tetragonal NiSc2Mg2 (I4/mmm) by DFT (LDA) → unit cell volume 189.4 Å³, number of atoms in the cell 10, volume per atom 18.94 Å³
ScInY2N4 (C2/m) by HISS → unit-cell volume 209.1 Å³, number of atoms in the cell 16